We ran DFT-r2SCAN on HfPt2Ga2 in Pmmn and found that its unscreened plasma energy of free electrons is 4.20 eV, its least unscreened plasma energy over polarisations is 2.61 eV, its lowest plasmon is 14.88 eV, its sunlight absorbed by an opaque piece is 44 %, its daylight through a 10 nm film is 22 % and its width of hyperbolic range is 0.00 eV.
When MoRhP in P-62m is calculated with MACE-MPA-0 (machine-learned potential), the elastic constant C44 is 117.9 GPa, the Poisson's ratio (Hill average) is 0.353, the longitudinal speed of sound in a polycrystal is 6.797 km/s, the transverse speed of sound in a polycrystal is 3.241 km/s and the elastic Debye temperature is 455.2 K.
We ran DFT-r2SCAN on Mo2Rh5Pt2 in C2/m and found that its absorption of a small sphere in water (400 to 700 nm) is 7.1 μm²/μm³ and its absorption of a small sphere in water (700 to 1350 nm) is 2.1 μm²/μm³.
When SrC8 in P6/mmm is calculated with DFT-r2SCAN (remark: metallic, and in good metals electrons carry most of the heat), the bulk over shear modulus is 1.56, the longitudinal sound speed is 9.65 km/s, the transverse sound speed is 5.67 km/s, the mean sound speed is 6.28 km/s, the Debye temperature is 827 K and the minimum lattice thermal conductivity is 2.3 W/(m K).